Crystal; Space group; Functional; Remark; Result
LiScH2O; P-6m2; r²SCAN; -; "conventional cell volume (Z = 1) 45.25 Å³; volume per atom 9.050 Å³"
Mo2CH; P63/mmc; r²SCAN; -; "conventional cell volume 76.48 Å³; number of atoms in the cell 8"
IrCa2O4; P4/mmm; r²SCAN; doubtful: a missing or small moment may come from starting with too little spin, or none; conventional cell volume (7 atoms) 94.87 Å³
AlTaO4; Cmmm; SevenNet-0 (machine-learned potential); -; "conventional cell volume 127.1 Å³; number of formula units Z 2"
AlSrSi; I41md; r²SCAN; -; "conventional cell volume 292.4 Å³; number of formula units Z 4"
thallium gallium telluride; I4/mcm; MACE-MPA-0 (machine-learned potential); -; conventional cell volume (Z = 4) 521.7 Å³
AlIn5As4Sb2; Pm; SG4; -; "conventional cell volume 351.3 Å³; number of atoms in the cell 12"
VWSi4; P4/mmm; r²SCAN; -; "conventional cell volume (6 atoms) 77.92 Å³; volume per atom 12.99 Å³"
Al5NiCo4; P4/mmm; r²SCAN; -; "conventional cell volume 114.7 Å³; number of formula units Z 1; volume per atom 11.47 Å³"
CsSb4O6Cl; P6/mmm; r2SCAN+rVV10; -; conventional cell volume (12 atoms) 271.7 Å³
VAlTe2O8; P21/c; vdW-DF2; -; "conventional cell volume 678.7 Å³; number of formula units Z 4"
Sn2Cu3Ni3; Pm; MACE-MPA-0 (machine-learned potential); -; "conventional cell volume (8 atoms) 108.5 Å³; volume per atom 13.56 Å³"